DFT results

Within HSE06 with spin–orbit coupling, BiAgS2 (R-3m, #166) is found to have a thermopower S (undoped, T = 600 K) of 130 uV/K and a thermopower S (undoped, T = 900 K) of 148 uV/K.

Within r²SCAN, IrRhFe (P3m1, #156) is found to have a log-log slope of magnetic moment versus volume of 1.12 and a bulk modulus −V(∂P/∂V) of 252 GPa.

Within r2SCAN+rVV10, Ag2F(10-10) [P-3m1] on CuAlO2(01-12) [R-3m] (remark: this method failed a lab check: work of separation) is found to have an ideal work of separation of 1.37 J/m2.

Ga6PAs5 (R3, #146) was studied in HSE06, where its strong-absorption onset (α = 10 μm⁻¹) equals 2.820 eV, its 589 nm reflectivity equals 29.00 %, its refractive index at 589 nm equals 3.327, its imaginary refractive index (589 nm) equals 0.149, its refractive index at 193 nm equals 1.945 and its imaginary refractive index (193 nm) equals 3.028.

PdIr2V2 (P4/mbm, #127) was studied in r²SCAN, where its plasma frequency ωp equals 3.60 eV, its RMS Fermi velocity equals 2.99 ×10⁵ m/s, its product of electrical resistivity ρ and carrier mean free path λ equals 13.1 ×10⁻¹⁶ Ω m², its minimum unscreened plasma frequency equals 2.95 eV, its highest plasma frequency ωp in any direction equals 4.63 eV and its figure of merit ρλ along the optimal transport axis equals 7.85 ×10⁻¹⁶ Ω m².

Bi8PtZnRh2 (I4/mmm, #139) was studied in HSE06, where its E_f equals -0.2 eV per atom.

Within r²SCAN, RhLaGe2 (Immm, #71) is found to have a n(Ge 4s) per atom summed over filled states of 1.4, an occupied Ge 4s band center relative to the Fermi level of -8.48 eV, a n(Ge 4p) per atom summed over filled states of 2.7 and an occupied Ge 4p band center relative to the Fermi level of -2.75 eV.

Within r2SCAN+rVV10 with HSE06 band edges, the RuSe2(100) [Pa-3]/MgO(100) [Fm-3m] interface is found to have a hole barrier from RuSe2 into MgO of 0.728 eV and an electron barrier from MgO into RuSe2 of -4.74 eV.

Within r²SCAN, Al12Ag7Sr2 (P-6, #174) is found to have a lightness in the CIE L*a*b* color space of 85, an a* of -1, a b* value of -2 and a C*ab of 2.

Ni6La12P (Im-3, #204) was studied in r²SCAN, where its V/N equals 27 Å³/atom.

Within r²SCAN, Co3FeTa2 (R-3m, #166) is found to have a Ta-site μ_spin magnitude (incl. SOC) of 0.16 μ_B, a Fe-site μ_spin magnitude (incl. SOC) of 2.57 μ_B, a Co-site μ_spin magnitude (incl. SOC) of 1.57 μ_B and a net spin moment with SOC of 7.26 μB per formula unit.

Cu2FeHf (Pmmn, #59) was studied in r²SCAN, where its V/N equals 14 Å³/atom.

Holes in CaSn2Se3 (Immm) was studied in HSE06 with spin–orbit coupling, where its peak thermoelectric power factor per relaxation time at 300 K equals 19 ×10¹⁰ W/(m K² s), its peak thermoelectric power factor per relaxation time at 600 K equals 43 ×10¹⁰ W/(m K² s) and its peak thermoelectric power factor per relaxation time at 900 K equals 67 ×10¹⁰ W/(m K² s).

Within r²SCAN, CaBe2Ge2-type Ir2YSi2 is found to have an averaged Y self-IFC of 97 N/m, an averaged Ir self-IFC of 240 N/m and an averaged Si self-IFC of 187 N/m.

Within r²SCAN, Ni12Ca2Si7 (P-6, #174) is found to have a density of 6.15 g/cm^3, an energy relative to competing phases of 24 meV per atom, a crystal binding energy relative to isolated atoms of 4.98 eV per atom and a DOS(EF) of 0.57 per eV per atom.

Within r²SCAN, Al2Ga2Zn5 (Imma, #74) is found to have an E_f of 0.1 eV per atom.

Within HSE06 with spin–orbit coupling, B2 AgF is found to have a thermopower S (undoped, T = 900 K) of -499 uV/K.

Ti4CN (P21/c, #14) was studied in r²SCAN, where its G equals 128 GPa and its E-modulus equals 318 GPa.

Mo2WV2 (R-3m, #166) was studied in r²SCAN, where its phonon energy ħω below which 50% of the resistivity ρ(77 K) arises equals 21 meV.

CaRh5P2 (Immm) was studied in r²SCAN, where its V/N equals 15 Å³/atom.

A (110)-oriented surface of AlGa7As8 (F-43m, #216) (outermost layer Ga3AlAs4, subsurface Ga4As4, from the bulk band edges) was studied in HSE06, where its CBM depth below vacuum equals 3.9 eV.

A pair made of N on the O site and F on the O site (N_O–F_O) in Si2N2O (Cmc21, #36) was studied in HSE06 (remark: F_O–N_O(-2) has rearranged away from the named sites), where its metastable ε(1−/2−) − Ev equals 3.66 eV and its metastable Ec − ε(1−/2−) equals 2.95 eV.

Within r2SCAN with spin–orbit coupling, negative charge carriers (e⁻) in chalcopyrite ZnGeAs2 (remark: The undoped crystal's own electrons and holes change the coefficient by 10 μV/K or more up to 10¹⁸ per cm³ at 900 K, and the second set's often at heavier doping and lower temperature too. Those values hang on the gap, and on giving electrons and holes the same relaxation time. r2SCAN usually makes a gap too narrow. HSE06 gives these bands a gap of 0.96 eV) is found to have a peak thermoelectric power factor per relaxation time at 300 K of 11 ×10¹⁰ W/(m K² s), a peak thermoelectric power factor per relaxation time at 600 K of 39 ×10¹⁰ W/(m K² s) and a peak thermoelectric power factor per relaxation time at 900 K of 74 ×10¹⁰ W/(m K² s).

Within r²SCAN, Sb-121 Moessbauer spectrometry of PtPd2Sb4 (C2/m, #12) is found to have an average Mössbauer isomer shift (IS) referenced to InSb of -1.00 mm/s.